With MACE-MPA-0 (machine-learned potential), we obtain for NbNi2Si2 (space group I4/mmm, tetragonal) an E_f of -0.58 eV/atom.
Calculations on O6Pb4Ti (space group Cc, monoclinic) with DFT (r2SCAN) yield an E_f of -1.74 eV/atom.
With DFT (r2SCAN), we obtain for ILaTe (space group Pmmn, orthorhombic) an E_f of -1.80 eV/atom.
Calculations on ErCrO4 (space group I41/a) with r2SCAN+U yield an E_f of -2.81 eV/atom.
With DFT (r2SCAN), we obtain for CaAu8Al2 (space group C2/m) an E_f of -0.39 eV/atom.
Calculations on Cl2CuH6N2 (space group Cmcm, orthorhombic) with r2SCAN+rVV10 yield an E_f of -0.61 eV/atom. Measurements on Cl2CuH6N2 (phase not stated) find a formation enthalpy of -491 kJ/mol, or -0.463 eV/atom (single crystal).
Calculations on BaFe2Se3 (space group Pnma) with optB88-vdW yield an E_f of -0.90 eV/atom.
With DFT (r2SCAN), we obtain for P2V (space group C2/m, monoclinic) an E_f of -0.66 eV/atom.
Calculations on S2Se2SiSr2 (space group P21/m, monoclinic) with r2SCAN+rVV10 yield an E_f of -1.70 eV/atom.
With DFT (LDA), we obtain for HfSe3Sr (space group I4/mcm, tetragonal) an E_f of -1.56 eV/atom.
With DFT (r2SCAN), we obtain for InGa4As3Sb2 (space group R3m) an E_f of -0.32 eV/atom.
With DFT (r2SCAN), we obtain for Ti2Co3Zn (space group P4/mmm) an E_f of -0.31 eV/atom.
With r2SCAN+rVV10, we obtain for SbSe3TlZn (space group P21/m, monoclinic) an E_f of -0.49 eV/atom.
Calculations on Mg3SbN (space group Pm-3m) with r2SCAN+rVV10 yield an E_f of -0.78 eV/atom.
With DFT-PBEsol, we obtain for OSTh (space group P4/nmm, tetragonal) an E_f of -3.11 eV/atom.
With hybrid DFT (HSE06), we obtain for BaPdSn (space group P63/mmc) an E_f of -0.73 eV/atom.
Calculations on simple cubic BaBiO3 with WC yield an E_f of -1.81 eV/atom.
Calculations on ScZr4N4 (space group I4/m) with DFT (r2SCAN) yield an E_f of -1.79 eV/atom.
With DFT-PBEsol, we obtain for CoGe2NiSi2 (space group R3m, rhombohedral) an E_f of -0.37 eV/atom.
Calculations on ordered Ba0.5Ca0.5TiN2 (space group P4mm, tetragonal) with DFT (r2SCAN) yield an E_f of -1.53 eV/atom.
With DFT (r2SCAN), we obtain for InPt3 (space group I4/mmm, tetragonal) an E_f of -0.40 eV/atom.
With DFT (r2SCAN), we obtain for InPdRhZr (space group F-43m, cubic) an E_f of -0.76 eV/atom.
Calculations on B2BaO6Pb2 (space group P-3, trigonal) with r2SCAN+rVV10 yield an E_f of -2.30 eV/atom.
With DFT (r2SCAN), we obtain for CaCsO3Tl (space group Cmcm, orthorhombic) an E_f of -1.78 eV/atom.